When Cu3Au2Ge [Cmmm, #65] is calculated with r2SCAN, the mean net atomic charge of Cu from Bader analysis is 0.26 e, the mean net atomic charge of Au from Bader analysis is -0.42 e and the mean net atomic charge of Ge from Bader analysis is 0.04 e. We ran r2SCAN+rVV10 on Tl3Ba2NpS6 [C2/m, #12] and found that its electron effective mass perpendicular to the ab plane is 4.1 m₀, its electron effective mass along the b axis is 4.2 m₀ and its electron effective mass me* along the a direction is 18 m₀. We ran r2SCAN+rVV10 with HSE06 band edges on a H interstitial (H_i) in Er2MgSe4 [Fd-3m, #227] (in the growth that favours it most) and found that its defect formation energy E^f for a mid-gap Fermi level is 1.56 eV. We ran r2SCAN+rVV10 on YRhBi2 [I4/mmm] and found that its elastic constant C11 is 122 GPa, its elastic constant C12 is 62.5 GPa, its elastic constant C13 is 52.5 GPa, its elastic constant C33 is 104 GPa, its elastic constant C44 is 17.3 GPa and its elastic constant C66 is 42.8 GPa. When HfV3O8 [Pc, #7] (temperature: 300) is calculated with Boltzmann equation in r2SCAN+U, the mean relative phonon linewidth at 300 K (r2SCAN+U) is 2.0 % and the coherence fraction κC/κL at 300 K (r2SCAN+U, BTE) is 17.00 %. We ran r2SCAN+rVV10 on C11H13N5NiOS4 [P21, #4] and found that its effective mass of electrons is 5.00 m₀. We ran r2SCAN on CuNiSbS3 [P212121, #19] and found that its largest squared electromechanical coupling factor for thickness-shear vibration is 0.2 %, its highest transverse thin-film piezoelectric coefficient e31,f is 0.17 C/m2 and its maximum thin-film energy harvesting figure of merit is 0.14 GPa. When an atomically thin sheet of MoTlOI4 [C2, #5] (1 layer) is calculated with r2SCAN+rVV10 (remark: not the ground state), the energy of cleavage is 0.27 J/m^2. When RbMg4Mn6O15 [Im-3m, #229] is calculated with r2SCAN+U, the ħω_p (intraband, unscreened) is 2.41 eV, the lowest plasmon excitation energy is 1.33 eV, the width of the transparent window on the high-energy side of the plasmon is 0.00 eV, the solar absorptance αs (opaque) is 76 %, the luminous transmittance of a 10 nm thick film is 90 % and the ⟨ε2^inter⟩ (800–2500 nm) is 3.6. We ran r2SCAN on SrCaGe3 [Cmcm] and found that its 450 nm reflectance is 40 %, its 550 nm reflectance is 43 %, its 633 nm reflectance is 44 % and its 650 nm reflectance is 43 %. When Tl5SeBr2F [Cmc21] is calculated with r2SCAN+rVV10, the enthalpy of formation is -0.96 eV per atom. When MoAs2O7 [P21/c, #14] is calculated with r2SCAN+U+rVV10, the main component Vzz of the EFG tensor at Mo is -9.36 ×10²¹ V/m², the EFG asymmetry parameter η at the Mo site is 0.19, the Mo quadrupolar coupling magnitude is 4.98 MHz and the highest-frequency Mo NQR line is 1.48 MHz. When SnP2O7 [P-1, #2] is calculated with r2SCAN, the elastic constant C44 is 26.8 GPa, the elastic constant C55 is 37.0 GPa, the elastic constant C66 is 51.4 GPa, the elastic constant C14 is 22.7 GPa, the elastic constant C15 is -4.0 GPa and the elastic constant C16 is 2.4 GPa. We ran r2SCAN+rVV10 with HSE06 band edges on PtSTe on WTeS (remark: this method failed a lab check: barrier for holes) and found that its valence-band edge of WTeS above that of PtSTe is -0.943 eV. We ran r2SCAN+U+rVV10 on K3MnCl7 [P4/mbm, #127] and found that its net spin moment is 0.00 μB/atom. When an O interstitial (O_i) in HfSb [P213, #198] is calculated with r2SCAN, the interstitial oxygen binding energy is 2.85 eV, the partial atomic volume of a single added O atom is 11.7 Å³ and the change in total magnetization of the cell upon insertion of one O atom is 0.00 Bohr magnetons. We ran r2SCAN on NiSbTe [Pmn21, #31] and found that its ħω_p (intraband, unscreened) is 4.40 eV, its minimum Drude plasma frequency over polarization directions is 4.19 eV, its lowest plasmon excitation energy is 17.50 eV, its solar absorptance αs (opaque) is 42 %, its luminous transmittance of a 10 nm thick film is 17 % and its width of the photon-energy range with hyperbolic dispersion is 0.00 eV. We ran r2SCAN on Ba4HfTi3O12 [I4mm, #107] and found that its refractive index n⊥ for polarisation normal to c is 2.318 and its n (E ∥ c) is 2.237. When AlNbO4 [Pnc2, #30] is calculated with r2SCAN, the energy above hull (E_hull) is 40 meV/atom, the cohesive energy (E_coh) is 6.62 eV per atom and the density ρ is 5.04 g/cm³. When Y2NbVO8 [I-4m2, #119] (+0.5% biaxial strain in the (110) plane) is calculated with r2SCAN, the energy relative to the unstrained structure is 0.333 meV/atom and the direction-averaged in-plane stress σip (positive for tension) is 0.893 GPa. We ran r2SCAN on MgAg8Sn2 [Immm, #71] and found that its Ag 4d electron count per atom (filled states) is 9.8, its normalized first moment of the occupied Ag 4d projected density of states about EF is -5.04 eV, its Sn 5s electron count per atom (filled states) is 1.7, its normalized first moment of the occupied Sn 5s projected density of states about EF is -7.19 eV, its Sn 5p electron count per atom (filled states) is 3.0 and its normalized first moment of the occupied Sn 5p projected density of states about EF is -3.05 eV. When CoCuAs [P4/nmm, #129] is calculated with r2SCAN, the Re εr at 633 nm wavelength is 0.10 and the imaginary part of the dielectric constant at a wavelength of 633 nm is 15. We ran r2SCAN on Li2LaNpO2Se2 [P4mm, #99] and found that its enthalpy of formation is -2.55 eV per atom. When NiScON [P4/mmm] is calculated with r2SCAN shifted to the HSE06 gap, the calculated E_onset − Eg is 0.45 eV, the lowest photon energy with direct absorption coefficient α_dir ≥ 10 μm⁻¹ is 3.02 eV, the direct optical absorption coefficient α at λ = 589 nm is 0.015 per μm and the limiting efficiency of a 0.5-micrometre-thick solar cell based on the direct absorption spectrum is 11.1 %. When Cs2Pd2RhS4 [Fmmm, #69] is calculated with r2SCAN+rVV10, the calculated smallest direct band-gap energy Eg,dir is 0.16 eV. When LaZn5 on 4H-SiC(0001) is calculated with r2SCAN with HSE06 band edges (remark: this method failed its lab check), the barrier height ΦBn is 1.14 eV and the barrier height ΦBp is 2.00 eV. When Ga2GeTe [I-42d, #122] is calculated with DD-r2SCANH with spin-orbit coupling, the calculated VBM–CBM gap is 0.94 eV. When Hf6CN5 [C2/m, #12] is calculated with r2SCAN, the plasma energy ħω_p is 6.37 eV, the rms band velocity at the Fermi level is 8.51 ×10⁵ m/s, the resistivity–mean free path product (ρλ) is 10.9 ×10⁻¹⁶ Ω m², the minimum plasma energy ħω_p is 5.77 eV, the maximum plasma energy ħω_p is 6.80 eV and the ρ0λ along the best axis is 9.79 ×10⁻¹⁶ Ω m². When Zr2NiSi2 [Immm, #71] is calculated with PBEsol, the mean density of states in a window of roughly ±0.2 eV centred on EF is 0.690 states/eV per atom. When Cd2ZnO3 [Imm2, #44] is calculated with DD-RSH-CAM with spin-orbit coupling, the calculated VBM–CBM gap is 1.81 eV. We ran r2SCAN+U on CaMn2(P2O7)2 [P1, #1] and found that its Mn 3d electron count per atom (filled states) is 4.8, its occupied Mn 3d band centre relative to the VBM is -3.68 eV, its P 3p electron count per atom (filled states) is 1.1, its occupied P 3p band centre relative to the VBM is -5.79 eV, its O 2p electron count per atom (filled states) is 5.1 and its occupied O 2p band centre relative to the VBM is -3.44 eV. We ran r2SCAN on CrRh5 [Cmmm, #65] and found that its magnetic moment at the Cr site is 2.60 Bohr magnetons.